Cu2GeTeS2 (Cmc21)
functional: DFT (r2SCAN)
conventional cell volume: 500.2 Å³
number of atoms in the cell: 24

NiMn4O8 (R-3m)
functional: r²SCAN+rVV10
cell volume V (hexagonal axes, 39 atoms): 427.0 Å³

YScGaN3 (P3m1)
functional: PET-OMat-S+D3(BJ) (machine-learned potential)
unit cell volume (6 atoms): 70.09 Å³
volume per atom: 11.68 Å³

Be2ClF7 (Cc)
functional: r²SCAN+rVV10
cell volume V (Z = 4): 501.6 Å³
volume per atom: 12.54 Å³

MgNiMnF6 (C2/m)
functional: DFT-PBE
volume of the conventional unit cell (Z = 4): 437.0 Å³

ScFe10Si2 (Immm)
functional: DFT (r2SCAN)
unit cell volume: 324.7 Å³
number of atoms in the cell: 26

Ba3Y4O9 (R3)
functional: DFT-PBEsol
cell volume V (hexagonal axes, Z = 3): 800.4 Å³

CaIn2PbBr6 (R3)
functional: DFT-PBEsol
unit cell volume (hexagonal axes): 1065 Å³
number of atoms in the cell: 30

CaTiAsBr (Pmm2)
functional: DFT-PBEsol
cell volume V: 90.05 Å³
number of atoms in the cell: 4
volume per atom: 22.51 Å³

Ta2Ru6B (Fm-3m)
functional: DFT (r2SCAN)
unit cell volume: 492.5 Å³
number of atoms in the cell: 36

Hf3ZrN (Pm-3m)
functional: DFT (LDA)
unit cell volume: 86.45 Å³
number of atoms in the cell: 5
volume per atom: 17.29 Å³

chalcopyrite ZnGeAs2 (I-42d)
functional: PBE0
unit-cell volume (Z = 4): 363.2 Å³
volume per atom: 22.70 Å³

KLaFeTaO6 (F-43m)
functional: PET-OMat-S (machine-learned potential)
cell volume V: 496.4 Å³
number of formula units Z: 4

YMnO3 (P63cm)
functional: DFT (r2SCAN)
cell volume: 370.5 Å³
number of formula units Z: 6

BiVO2(SeO3)2 (P21/c)
functional: r²SCAN+D4
cell volume: 1308 Å³
number of atoms in the cell: 96

CrPbSTe (R3m)
functional: MACE-MPA-0 (machine-learned potential)
remark: not the ground state; doubtful: it relaxed to a cell whose proportions differ from the given one's by over 8%
volume of the conventional unit cell (hexagonal axes): 288.2 Å³
number of atoms in the cell: 12
volume per atom: 24.02 Å³

CsTlHfF6 (P3m1)
functional: DFT-PBE
unit cell volume: 178.5 Å³
number of formula units Z: 1

Ge3SSeTe (P3m1)
functional: DFT (LDA)
unit-cell volume (6 atoms): 129.9 Å³
volume per atom: 21.65 Å³

IrCo2 (I4/mcm)
functional: DFT-PBE
volume of the conventional unit cell: 163.0 Å³
number of atoms in the cell: 12

CdBeSSe (P3m1)
functional: PET-MAD-S 1.6 (machine-learned potential)
volume of the conventional unit cell: 253.5 Å³
number of formula units Z: 3

Li4GeO4 (Cmcm)
functional: DFT-PBE
cell volume: 355.2 Å³
number of atoms in the cell: 36
volume per atom: 9.866 Å³

Li2GeSe3 (Imm2)
functional: DFT (r2SCAN)
unit cell volume (12 atoms): 282.2 Å³
volume per atom: 23.52 Å³

TiO2 (C2/m)
functional: DFT (r2SCAN)
volume of the unit cell (36 atoms): 450.4 Å³
volume per atom: 12.51 Å³

Tm2Co12As7 (P-6)
functional: DFT-PBE
unit cell volume: 279.7 Å³
number of formula units Z: 1
volume per atom: 13.32 Å³